According to DFT (r2SCAN), Sc<sub>2</sub>GaAlN<sub>4</sub> (#8) has a unit-cell volume (16 atoms) of 163.0 Å³.
According to rev-vdW-DF2, Rh2CoAl4 (R-3m) has a volume of the conventional unit cell (hexagonal axes) of 298.7 Å³ and a number of atoms in the cell of 21.
At the DFT (r2SCAN) level, La<sub>3</sub>YZr<sub>4</sub>O<sub>14</sub> (#166) shows a volume of the conventional unit cell (hexagonal axes, 66 atoms) of 928.6 Å³.
At the r²SCAN+rVV10 level, BaLa<sub>8</sub> (#139) shows a cell volume (18 atoms) of 677.7 Å³.
At the GFN1-xTB (tight binding) level, ZrS2 (P42/nmc) shows a conventional cell volume (6 atoms) of 125.8 Å³.
According to EAM (force field), WMo4 (C2/m) has a unit cell volume of 157.3 Å³ and a number of atoms in the cell of 10.
According to DFT (PBEsol), BaLaCuS<sub>2</sub>Se (#63) has a cell volume V of 614.5 Å³, a number of atoms in the cell of 24 and a volume per atom of 25.61 Å³.
At the PET-OMAD-S (machine-learned potential) level, Mg<sub>2</sub>CdZnS<sub>4</sub> (#121) shows a cell volume V of 354.5 Å³, a number of formula units Z of 2 and a volume per atom of 22.16 Å³.
According to DFT (r2SCAN), In<sub>2</sub>HfCl<sub>2</sub>Br<sub>4</sub> (#12) has a cell volume (18 atoms) of 565.4 Å³.
At the PBE+D3(BJ) level, Al<sub>3</sub>Se<sub>2</sub>S (#8) shows a unit-cell volume (24 atoms) of 563.7 Å³ and a volume per atom of 23.49 Å³.
At the hybrid DFT (HSE06) level, TiAl3-type Pd<sub>3</sub>In shows a volume of the conventional unit cell (8 atoms) of 128.2 Å³.
According to DFT (r2SCAN), SrNi<sub>4</sub>P<sub>2</sub> (#136) has a unit cell volume (14 atoms) of 189.0 Å³ and a volume per atom of 13.50 Å³.
According to r²SCAN+rVV10, Cd5OS4 (Cmc21) has a unit-cell volume of 911.6 Å³ and a number of atoms in the cell of 40.
According to r²SCAN+D3(BJ), In<sub>2</sub>Sb<sub>3</sub>GaTe<sub>9</sub> (#8) has a unit cell volume (30 atoms) of 956.5 Å³.
According to HSE06+D3, C<sub>7</sub>H<sub>7</sub>NO<sub>3</sub>Te (#2) has a unit cell volume (Z = 2) of 414.0 Å³ and a volume per atom of 10.90 Å³.
At the PBE+D4 level, MgLi2O2 (P-3m1) shows a unit cell volume (Z = 1) of 42.75 Å³.
According to DFT (r2SCAN), Ag<sub>7</sub>Au (#225) has a volume of the unit cell of 553.6 Å³ and a number of atoms in the cell of 32.
According to DFT (PBEsol), Ni<sub>2</sub>InSb (#123) has a cell volume of 62.44 Å³ and a number of atoms in the cell of 4.
According to PET-MAD-S 1.6 (machine-learned potential), ordered Hg<sub>0.5</sub>Zn<sub>0.5</sub> (#123) has a conventional cell volume of 38.36 Å³ and a number of atoms in the cell of 2.
According to hybrid DFT (HSE06), MgGaN (#129) has a unit cell volume (6 atoms) of 75.34 Å³.
According to DFT (LDA), Ti<sub>3</sub>Si (#225) (remark: doubtful) has a unit cell volume (Z = 4) of 233.2 Å³.
According to mBEEF, Sc2AgC (R-3m) has a unit-cell volume (hexagonal axes) of 208.2 Å³ and a number of atoms in the cell of 12.
At the DFT (PBEsol) level, Hf<sub>4</sub>Si<sub>4</sub>Te<sub>3</sub>S (#107) shows a unit cell volume of 478.9 Å³ and a number of formula units Z of 2.
At the DFT (r2SCAN) level, CsWO<sub>3</sub>(IO<sub>3</sub>) (#33) shows a volume of the conventional unit cell of 616.7 Å³ and a number of atoms in the cell of 36.
At the DFT (PBEsol) level, Ba<sub>2</sub>TiPbO<sub>6</sub> (#123) shows a volume of the conventional unit cell of 141.2 Å³ and a number of formula units Z of 1.
At the DFT (PBEsol) level, PdAu (#166) shows a unit cell volume (hexagonal axes) of 95.52 Å³, a number of formula units Z of 3 and a volume per atom of 15.92 Å³.
At the DFT (r2SCAN) level, IrCuBe<sub>2</sub> (#225) shows a unit cell volume of 163.2 Å³ and a number of formula units Z of 4.
At the MACE-MPA-0 (machine-learned potential) level, VNbCN (#160) shows a unit-cell volume (hexagonal axes) of 121.1 Å³ and a number of formula units Z of 3.
At the DFT (PBEsol) level, zinc orthosilicate phase II shows a volume of the unit cell (28 atoms) of 314.2 Å³.
According to DFT (r2SCAN), Ce2BiO2 (I4/mmm) has a volume of the conventional unit cell of 212.9 Å³ and a number of formula units Z of 2.
According to DFT (r2SCAN), V<sub>2</sub>NH (#141) has a unit cell volume of 128.5 Å³ and a number of atoms in the cell of 16.
According to DFT (r2SCAN), I₂Pb₃SeTe (Cm) has a cell volume of 543.7 Å³ and a number of formula units Z of 2.